PBEsol gives SnPb3 (Pm-3m) a mean coefficient of linear thermal expansion at room temperature of 23.40 10⁻⁶/K, an average Grüneisen parameter at room temperature of 2.430, a heat capacity Cp at room temperature of 105.72 J/(mol K) and a S(298.15 K) of 244.24 J/(mol K).
PET-OMAD-S (machine-learned potential) predicts that A15 SnMo3 (Pm-3n) has a mean coefficient of linear thermal expansion at room temperature of 6.685 10⁻⁶/K, an average Grüneisen parameter at room temperature of 1.881, a heat capacity Cp at room temperature of 94.12 J/(mol K) and a S(298.15 K) of 119.04 J/(mol K).
PBEsol predicts that B2 MgTl (Pm-3m) has a mean coefficient of linear thermal expansion at room temperature of 28.51 10⁻⁶/K, an average Grüneisen parameter at room temperature of 1.962, a heat capacity Cp at room temperature of 51.72 J/(mol K) and a S(298.15 K) of 97.32 J/(mol K).
PBEsol gives chalcopyrite copper indium disulfide (CuInS2) a mean coefficient of linear thermal expansion at room temperature of 6.891 10⁻⁶/K, an average Grüneisen parameter at room temperature of 0.852, a heat capacity Cp at room temperature of 91.92 J/(mol K) and a S(298.15 K) of 132.52 J/(mol K).